Simulation summary

Bi1 P1 Sc2 in R3m / PET-OMAD-S (machine-learned potential) / conventional cell volume (hexagonal axes): 261.2 Å³ / number of formula units Z: 3
Ag1 Sc1 Te2 in I-42d / PBEsol / unit-cell volume: 520.8 Å³ / number of atoms in the cell: 16 / volume per atom: 32.55 Å³
Ta4WC5 in C2/m / PET-OMAD-S (machine-learned potential) / unit cell volume: 216.2 Å³ / number of atoms in the cell: 20
La1 Rh9 Sc2 in C2/m / PBEsol / unit-cell volume: 392.4 Å³ / number of atoms in the cell: 24
O7 Ta2 Zr1 in R-3m / r²SCAN+rVV10 / unit cell volume (hexagonal axes, Z = 3): 317.7 Å³
H2 I4 K1 Rb1 in I222 / HISS / unit cell volume: 592.0 Å³ / number of formula units Z: 2 / volume per atom: 37.00 Å³
Sc3Hf2N3O4 in Immm / SevenNet-l3i5 (machine-learned potential) / cell volume V: 316.0 Å³ / number of formula units Z: 2
Cu1 Sb3 Sn2 in Cc / PET-OMat-S (machine-learned potential) / cell volume V (24 atoms): 786.7 Å³
Ag2 Rh3 Sb1 in P-3m1 / HSE06 / unit cell volume (6 atoms): 93.91 Å³ / volume per atom: 15.65 Å³
Cd1 Ge4 O2 S12 Sr4 Zn1 in P-4 / MACE-MPA-0 (machine-learned potential) / unit cell volume (24 atoms): 586.8 Å³ / volume per atom: 24.45 Å³
Al2 Ti1 in Cmmm / PBEsol / unit-cell volume: 186.8 Å³ / number of formula units Z: 4
Ge3 Si1 in P-4m2 / PET-MAD-S 1.6 (machine-learned potential) / unit cell volume: 88.49 Å³ / number of formula units Z: 1
Se5 Ta2 in Pmm2 / MACE-MPA-0 (machine-learned potential) / unit cell volume: 370.1 Å³ / number of atoms in the cell: 14
Cl6 Li1 Mo1 Na1 in P-31c / r²SCAN+U / unit cell volume: 425.9 Å³ / number of atoms in the cell: 18
Cd2 Cr1 Pt2 V1 in R3m / PBE (remark: not the ground state) / volume of the conventional unit cell (hexagonal axes, Z = 3): 363.6 Å³
La3Ag2Ga in P4/mmm / r2SCAN / unit cell volume: 164.6 Å³ / number of formula units Z: 1